Calculated properties

r2SCAN run on MoPt2Ti5 (#139) finished: plasma frequency = 3.41 eV, rms Fermi velocity = 3.47 ×10⁵ m/s, resistivity times mean free path = 16.4 ×10⁻¹⁶ Ω m², lowest plasma frequency = 2.62 eV, highest plasma frequency = 3.75 eV, resistivity times mean free path along best axis = 14.4 ×10⁻¹⁶ Ω m²
r2SCAN run on Cu3Sn (#194), dilute solid solution of titanium (remark: it replaces Cu; with a chemical potential of 0.0 eV for the replaced atom) finished: heat of solution from its element = -0.08 eV
r2SCAN run on Hf5In2C3 (R-3m) (remark: metallic, and in good metals electrons carry most of the heat) finished: bulk over shear modulus = 1.36, longitudinal sound speed = 5.08 km/s, transverse sound speed = 3.10 km/s, mean sound speed = 3.42 km/s, Debye temperature = 400 K, minimum lattice thermal conductivity = 0.97 W/(m K)
r2SCAN with HSE06 band edges run on ordered inverse spinel O4TiZn2, nitrogen replacing oxygen (NO), site 8d at 0.02 0.26 0.25, in the growth that favours it most finished: formation energy with Fermi level in mid gap = 2.09 eV
r2SCAN run on AcPd4H6 (P1) finished: states at the Fermi level per eV per atom of its element (Ac 6d) = 0.24, states at the Fermi level per eV per atom of its element (Ac 5f) = 0.052, states at the Fermi level per eV per atom of its element (Pd 4d) = 0.13, states at the Fermi level per eV per atom of its element (H 1s) = 0.047
r2SCAN+rVV10 run on Cu2MgSiTe4(110) surface (#121), top layer a half layer of Cu, then Te, from the bulk band edges finished: surface ionization energy = 5.24 eV
r2SCAN+U shifted to the HSE06 gap run on CaGaMnO5Sr (#5) finished: onset of direct absorption at 1 per μm = 3.15 eV, calculated onset above band gap = 0.39 eV, onset of direct absorption at 10 per μm = 4.29 eV, direct absorption at 589 nm = 0.00 per μm, efficiency of an ideal solar cell 0.5 μm thick by direct absorption = 2.8 %
HSE06 run on monoclinic NaS2Sb, tellurium replacing antimony (TeSb) finished: transition level above valence band (+1/-1) = 0.63 eV, transition level below conduction band (+1/-1) = 0.95 eV
r2SCAN run on C5H5BrClN (#29) finished: mean electron effective mass = 3.52 m_e
HSE06 + spin-orbit coupling run on Mg2Te3Zn (#9), holes finished: Seebeck coefficient at 600 K (doping 1e+18 per cm³) = 608 μV/K, Seebeck coefficient at 600 K (doping 1e+19 per cm³) = 410 μV/K, Seebeck coefficient at 600 K (doping 1e+20 per cm³) = 220 μV/K, Seebeck coefficient at 600 K (doping 1e+21 per cm³) = 72 μV/K
r2SCAN with HSE06's opening run on a-SiO2/largely crystalline HfO2 stack with a dipole layer of 75% Al/25% Sc oxide (remark: a learned potential made the glass) finished: calculated slab gap = 4.956 eV
r2SCAN+rVV10 run on C2H5KN3O3PS2 (#2) finished: electron mass (at 2° from b) = 3.2 m_e, electron mass (normal to the bc plane) = 9.6 m_e, electron mass (at 3° from c) = 18 m_e
r2SCAN+rVV10 run on AuGa2Te4 (#111) finished: formation energy = -0.25 eV/atom
r2SCAN run on ordered LiBr0.2Cl0.8 (#12) finished: mean electron effective mass = 0.46 m_e
r2SCAN run on ordered Sr0.5Ca0.5As (#189) finished: refractive indices for light polarised (across c) = 2.489, refractive indices for light polarised (along c) = 3.281
r2SCAN run on BCo4Tm (#191) finished: states at the Fermi level per eV per atom of its element (Tm 5d) = 0.28, states at the Fermi level per eV per atom of its element (Co 3d) = 0.65, states at the Fermi level per eV per atom of its element (B 2p) = 0.23